Simulation summary

According to r2SCAN, K₄HgAs₂ (R-3m, rhombohedral) has an electronic band gap at the r2SCAN level without SOC of 1.14 eV. According to r²SCAN+SOC, ScSnSe₃ (Cmc2₁, orthorhombic) (remark: The undoped crystal's own electrons and holes change the coefficient by 10 μV/K or more up to 10²¹ per cm³ at 300 K, up to 10²¹ at 600 K and up to 10²¹ at 900 K, and the second set's often at heavier doping and lower temperature too. Those values, of which some even have their sign reversed, hang on the overlap, and on giving electrons and holes the same relaxation time. r2SCAN can close a real gap. HSE06 gives these bands no gap) has a Seebeck tensor component S_cc at 300 K without doping of 1 uV/K, a Seebeck tensor component S_cc at 600 K without doping of 1 uV/K and a Seebeck tensor component S_cc at 900 K without doping of 0 uV/K.